r²SCAN+rVV10 run on melt-quenched amorphous Se0.27Te0.27Ag0.23Sb0.23 (remark: a learned potential made the glass) finished: phonon heat capacity Cv(100 K) in the harmonic approximation = 0.189 J g⁻¹ K⁻¹, phonon heat capacity Cv(150 K) in the harmonic approximation = 0.209 J g⁻¹ K⁻¹, phonon heat capacity Cv(200 K) in the harmonic approximation = 0.218 J g⁻¹ K⁻¹, phonon heat capacity Cv(250 K) in the harmonic approximation = 0.222 J g⁻¹ K⁻¹, phonon heat capacity Cv(300 K) in the harmonic approximation = 0.224 J g⁻¹ K⁻¹, phonon heat capacity Cv(400 K) in the harmonic approximation = 0.227 J g⁻¹ K⁻¹
r²SCAN+rVV10 run on amorphous Si60H40 at 2.170 g/cm³ (remark: a learned potential made the glass) finished: phonon heat capacity Cv(500 K) in the harmonic approximation = 1.10 J g⁻¹ K⁻¹, phonon heat capacity Cv(600 K) in the harmonic approximation = 1.16 J g⁻¹ K⁻¹
HSE run on CaSi8Y3 in P-4m2, neutral yttrium-site vacancy (VY) (site 1 of 2), 24-atom supercell finished: D(E) averaged from about 0.4 eV below to about 0.4 eV above EF = 0.261 states/eV per atom
HSE06+D3(BJ) run on C3H6N8O6 in P-1, external pressure of 1 GPa (remark: without LO-TO splitting) finished: maximum zone-center phonon frequency (no LO-TO splitting) = 3653 cm⁻¹
r²SCAN run on CuIn8 in I4/mmm finished: 3d-projected electron count per Cu site in the occupied bands = 9.8, EF-referenced center of mass of the occupied Cu 3d partial DOS = -2.66 eV, 5s-projected electron count per In site in the occupied bands = 1.3, EF-referenced center of mass of the occupied In 5s partial DOS = -4.63 eV, 5p-projected electron count per In site in the occupied bands = 1.8, EF-referenced center of mass of the occupied In 5p partial DOS = -3.71 eV
r²SCAN run on La4Al3O10 in I4/mmm finished: net magnetic moment μ = 0.00 μ_B/atom
r²SCAN+rVV10 run on GeIn4STe6 in P-3m1 finished: theoretical density = 6.257 g/cm³, mean distance to the closest neighbouring atom = 2.879 Å, unit-cell edge length a = 4.181 Å, lattice parameter c = 23.31 Å, average of the 6 shortest interatomic distances from the In site = 2.948 Å
DD-RSH-CAM run on BrCuHgSe in Pmma, lithium incorporated on the mercury sublattice (LiHg), 2f position, fractional coordinates 0.25, 0.5, 0.72 finished: charge-state transition level (0/-) referenced to the VBM = 1.26 eV, charge-state transition level (0/-) under the CBM = 1.28 eV